First-principles data

Y₂PtSi (010) surface (Amm2), 9.9 Å thick by r2SCAN -> surface energy 1.5 J/m2
Ag₃Ge₂Si₃P₆ (I4̄3m) by r2SCAN -> energy of formation -0.2 eV/atom
Cd₈S₆SeTe (R3m), uniaxial [0001] strain of -2% by PBEsol -> volume 26 Å³/atom
alpha-anhydrous magnesium chloride (R3̄m), sheared by +5.4% between the [11̄00] and [112̄0] axes by PBEsol+D3 -> energy relative to the unstrained cell 5.330 meV/atom, shear stress 1.474 GPa
Ba₂ZrSnO₆ (Fm3̄m), temp. 600 K by r2SCAN -> lattice thermal conductivity 4.1 W/(m K), isotopically pure lattice thermal conductivity 4.2 W/(m K), lattice thermal conductivity in 100 nm grains 3.4 W/(m K), lattice thermal diffusivity 1.5 mm²/s, isochoric heat capacity 2.71 MJ/(m³ K), heat capacity weighted anharmonic linewidth percent of frequency 4.3
NaScGeO4 (I-4) by DD-RSH-CAM -> computed smallest direct gap 8.189 eV
NdMn₁₂ (I4̄m2) by r2SCAN -> plasma frequency 1.16 eV, rms Fermi velocity 1.48 ×10⁵ m/s, resistivity times mean free path 60.1 ×10⁻¹⁶ Ω m², lowest plasma frequency 0.84 eV, highest plasma frequency 1.62 eV, resistivity times mean free path along best axis 31.3 ×10⁻¹⁶ Ω m²
Ba₂VI₆ (P2₁/c) by r²SCAN+U+rVV10 -> other spins edge below the valence band top 0.58 eV, other spins edge above the conduction band bottom 0.52 eV
Ba₂GaAl (R3m), under biaxial strain of +3% in the (0001) plane by HSE06 -> lowest optical phonon at the zone centre (negative if imaginary) 51.66 cm⁻¹
Y4PtSn8 (Pmm2) by r2SCAN -> resistivity times mean free path along worst axis 56.8 ×10⁻¹⁶ Ω m²
CdZn₂Te₃ (Cc), substitutional Li on the Zn site, at (0.0, 0.25, 0.5), Wyckoff 4a by r²SCAN+rVV10 with HSE06 band edges -> transition level above valence band (0/-1) 0.06 eV, transition level below conduction band (0/-1) 1.96 eV
CsRbThCl₆ (P3̄1c) by r²SCAN with spin–orbit coupling -> valence spin splitting 0.00 meV, valence spin splitting coefficient α 0.00 eV Å, conduction spin splitting 0.00 meV, conduction spin splitting coefficient α 0.00 eV Å